Computed values

| Formula | Space group | Method | Remark | Result |
|---|---|---|---|---|
| TiRhSi | P6_3/mmc | PBEsol+SOC | - | volume of the conventional unit cell 82.43 Å³; number of formula units Z 2; volume per atom 13.74 Å³ |
| Heusler Au2ZrIn | - | r2SCAN+rVV10 | - | unit-cell volume (16 atoms) 306.2 Å³; volume per atom 19.14 Å³ |
| H6InGaN2F6 | Cm | PET-OMat-S+D3(BJ) (machine-learned potential) | - | volume of the conventional unit cell 324.5 Å³; number of atoms in the cell 32 |
| 1T-RhTe2 | P-3m1 | vdW-DF2 | doubtful: it relaxed to a cell whose proportions differ from the given one's by over 8% | conventional cell volume 88.04 Å³; number of atoms in the cell 3; volume per atom 29.35 Å³ |